DFT results

| Crystal | Space group | Case | Theory | Result |
|---|---|---|---|---|
| AgSbTe2 | P4/mmm | - | r2SCAN+rVV10 | L* 92; CIELAB a* -4; CIELAB yellow-blue coordinate b* 16; chroma in the CIE L*a*b* colour space 16 |
| orthorhombic beryllium chromite (BeCr2O4) | Pnma | - | hybrid DFT (HSE06) | calculated min. direct gap 4.67 eV |
| tetragonal InSn2Sb3 | I4/mmm | - | r2SCAN+rVV10 | stiffness coefficient c11 95.5 GPa; stiffness coefficient c12 61.8 GPa; stiffness coefficient c13 22.5 GPa; stiffness coefficient c33 138 GPa; stiffness coefficient c44 17.4 GPa; stiffness coefficient c66 57.0 GPa |
| CuPdPtS4 | Imma | - | hybrid DFT (HSE06) | largest magnitude of the magnetisation integrated over one Pd-centred atomic sphere 0.41 μB; largest magnitude of the magnetisation integrated over one S-centred atomic sphere 0.13 μB |
| rhombohedral TiVC (11-20) surface | R3m | 7.5-Å-thick slab | DFT (r2SCAN) | γ_surf 3.1 J/m^2 |
| orthorhombic CsCdNpS3 | Cmcm | - | r2SCAN+rVV10 shifted to the HSE06 gap | calculated blueshift of the absorption onset from the bandgap 0.28 eV; absorption threshold for vertical transitions at α = 10 μm⁻¹ 3.02 eV; α_dir(589 nm) 0.00 per μm; ideal PCE at 0.5 μm absorber thickness (direct transitions only) 8.8 % |
| orthorhombic TlIn2IO8 | Cmmm | - | r2SCAN + SOC | valence-band spin splitting 0.00 meV; valence-band spin-splitting coefficient α 0.00 eV Å; spin-orbit-induced spin splitting in the conduction band 0.00 meV; linear spin-splitting coefficient of the conduction band 0.00 eV Å |
| monoclinic Ni2GaAlS5 | Cm | - | r2SCAN+rVV10 | ρ 4.14 g/cm^3; energy above the lowest-energy combination of other phases 11 meV per atom; cohesive energy Ec 4.35 eV per atom |